Mn2TiSnO6 [R3] by LDA+U => conventional cell volume (hexagonal axes, 30 atoms) 332.6 Å³
ζ-Fe2N-type W2C by SevenNet-0 (machine-learned potential) => conventional cell volume 151.9 Å³, number of atoms in the cell 12, volume per atom 12.65 Å³
Sc2Ni2Ge [Immm] by DFT-HSE06 => conventional cell volume 156.3 Å³, number of atoms in the cell 10
tetragonal MoAuZn [P4mm, no. 99] by PET-OMAD-S (machine-learned potential) => conventional cell volume (6 atoms) 90.84 Å³
rhombohedral LiSbN2 [R-3m, no. 166] by DFT-r2SCAN => conventional cell volume (hexagonal axes) 132.6 Å³, number of atoms in the cell 12
tetragonal RbAuC2 [P4/mmm, no. 123] by DFT (LDA) => conventional cell volume (4 atoms) 96.97 Å³, volume per atom 24.24 Å³
cubic CsHgCl3 by DFT (LDA) => conventional cell volume (Z = 1) 139.8 Å³, volume per atom 27.96 Å³
PbCdSe2 [P3m1] by DFT-PBE => conventional cell volume (Z = 1) 138.2 Å³, volume per atom 34.54 Å³
monoclinic Ni6Ga2Cd [C2/m, no. 12] by DFT-r2SCAN => conventional cell volume 218.0 Å³, number of atoms in the cell 18
tetragonal BaAgCuAs2 [I-4m2, no. 119] by PET-OMAD-S (machine-learned potential) => conventional cell volume 212.9 Å³, number of atoms in the cell 10
cubic V2MnCo3Ga2 [Pn-3m, no. 224] by DFT-r2SCAN => conventional cell volume (Z = 2) 189.9 Å³
Hf3Si2 [P4/mbm] by r²SCAN+rVV10 => conventional cell volume (10 atoms) 177.9 Å³